First-principles data

Compound  Symmetry  System  Functional  Remark  Result
MgAl2Te3Se  P1, #1  p-type transport  HSE06 + SOC  -  highest power factor over relaxation time (300 K) 13 ×10¹⁰ W/(m K² s); highest power factor over relaxation time (600 K) 30 ×10¹⁰ W/(m K² s); highest power factor over relaxation time (900 K) 38 ×10¹⁰ W/(m K² s)
InAlO3  Pnma, #62  CB electrons  r²SCAN + SOC  -  highest power factor over relaxation time (300 K) 2.3 ×10¹⁰ W/(m K² s); highest power factor over relaxation time (600 K) 6.2 ×10¹⁰ W/(m K² s); highest power factor over relaxation time (900 K) 11 ×10¹⁰ W/(m K² s)
As5Te7I  Cm  electrons  r²SCAN + SOC  The undoped crystal's own electrons and holes change the coefficient by 10 μV/K or more up to 10¹⁹ per cm³ at 600 K and up to 10²⁰ at 900 K, and the second set's often at heavier doping and lower temperature too. Those values hang on the gap, and on giving electrons and holes the same relaxation time. r2SCAN usually makes a gap too narrow. HSE06 gives these bands a gap of 0.57 eV  highest power factor over relaxation time (300 K) 11 ×10¹⁰ W/(m K² s); highest power factor over relaxation time (600 K) 24 ×10¹⁰ W/(m K² s); highest power factor over relaxation time (900 K) 35 ×10¹⁰ W/(m K² s)
InAl3P4  P-43m, #215  p-type transport  r²SCAN + SOC  -  highest power factor over relaxation time (300 K) 21 ×10¹⁰ W/(m K² s); highest power factor over relaxation time (600 K) 60 ×10¹⁰ W/(m K² s); highest power factor over relaxation time (900 K) 100 ×10¹⁰ W/(m K² s)
LuMoO4Cl  P-1, #2  CB electrons  r²SCAN + SOC  -  highest power factor over relaxation time (300 K) 5.4 ×10¹⁰ W/(m K² s); highest power factor over relaxation time (600 K) 12 ×10¹⁰ W/(m K² s); highest power factor over relaxation time (900 K) 16 ×10¹⁰ W/(m K² s)
MgGa2SnAs4  I-42m, #121  CB electrons  r²SCAN + SOC  -  highest power factor over relaxation time (with a coefficient of at least 100 microvolt per K, 300 K) 0.97 ×10¹⁰ W/(m K² s); highest power factor over relaxation time (with a coefficient of at least 100 microvolt per K, 600 K) 11 ×10¹⁰ W/(m K² s)
LiScGeO4  Pnma  holes  r²SCAN + SOC  -  highest power factor over relaxation time (300 K) 16 ×10¹⁰ W/(m K² s); highest power factor over relaxation time (600 K) 29 ×10¹⁰ W/(m K² s); highest power factor over relaxation time (900 K) 34 ×10¹⁰ W/(m K² s)
trechmannite AgAsS2  -  CB electrons  HSE06 + SOC  -  highest power factor over relaxation time (300 K) 17 ×10¹⁰ W/(m K² s); highest power factor over relaxation time (600 K) 22 ×10¹⁰ W/(m K² s); highest power factor over relaxation time (900 K) 21 ×10¹⁰ W/(m K² s)
NbCoSn half-Heusler  -  p-type transport  r²SCAN + SOC  The undoped crystal's own electrons and holes change the coefficient by 10 μV/K or more up to 10¹⁹ per cm³ at 900 K, and the second set's often at heavier doping and lower temperature too. Those values hang on the gap, and on giving electrons and holes the same relaxation time. HSE06 gives these bands a gap of 1.41 eV  highest power factor over relaxation time (300 K) 59 ×10¹⁰ W/(m K² s); highest power factor over relaxation time (600 K) 120 ×10¹⁰ W/(m K² s); highest power factor over relaxation time (900 K) 160 ×10¹⁰ W/(m K² s)
Cs3VO(CO3)(O2)2  Cm  holes  HSE06 + SOC  The holes are so heavy that they may hop rather than move in bands, which the calculation assumes  highest power factor over relaxation time (300 K) 3.2 ×10¹⁰ W/(m K² s); highest power factor over relaxation time (600 K) 2.0 ×10¹⁰ W/(m K² s); highest power factor over relaxation time (900 K) 1.5 ×10¹⁰ W/(m K² s)
Zn3In2F8  C2/m  electrons  HSE06 + SOC  -  highest power factor over relaxation time (300 K) 14 ×10¹⁰ W/(m K² s); highest power factor over relaxation time (600 K) 40 ×10¹⁰ W/(m K² s); highest power factor over relaxation time (900 K) 65 ×10¹⁰ W/(m K² s)
ScCl3  R-3  holes  r²SCAN + SOC  -  highest power factor over relaxation time (300 K) 8.8 ×10¹⁰ W/(m K² s); highest power factor over relaxation time (600 K) 18 ×10¹⁰ W/(m K² s); highest power factor over relaxation time (900 K) 24 ×10¹⁰ W/(m K² s)
Y2AlF9  P-3m1, #164  CB electrons  HSE06 + SOC  -  highest power factor over relaxation time (300 K) 3.3 ×10¹⁰ W/(m K² s); highest power factor over relaxation time (600 K) 9.6 ×10¹⁰ W/(m K² s); highest power factor over relaxation time (900 K) 18 ×10¹⁰ W/(m K² s)
Zn2Sn2As3P  C2  holes  r²SCAN + SOC  The undoped crystal's own electrons and holes change the coefficient by 10 μV/K or more up to 10¹⁸ per cm³ at 600 K and up to 10¹⁹ at 900 K, and the second set's often at heavier doping and lower temperature too. Those values hang on the gap, and on giving electrons and holes the same relaxation time. r2SCAN usually makes a gap too narrow. HSE06 gives these bands a gap of 0.95 eV  highest power factor over relaxation time (with a coefficient of at least 100 microvolt per K, 300 K) 7.1 ×10¹⁰ W/(m K² s); highest power factor over relaxation time (with a coefficient of at least 100 microvolt per K, 600 K) 32 ×10¹⁰ W/(m K² s)
SnTeSe4  P2/m, #10  CB electrons  HSE06 + SOC  -  highest power factor over relaxation time (with a coefficient of at least 100 microvolt per K, 300 K) 2.5 ×10¹⁰ W/(m K² s); highest power factor over relaxation time (with a coefficient of at least 100 microvolt per K, 600 K) 7.4 ×10¹⁰ W/(m K² s); highest power factor over relaxation time (with a coefficient of at least 100 microvolt per K, 900 K) 19 ×10¹⁰ W/(m K² s)
Ba2Mg3H10  C2/m, #12  CB electrons  HSE06 + SOC  -  highest power factor over relaxation time (300 K) 5.3 ×10¹⁰ W/(m K² s); highest power factor over relaxation time (600 K) 12 ×10¹⁰ W/(m K² s); highest power factor over relaxation time (900 K) 18 ×10¹⁰ W/(m K² s)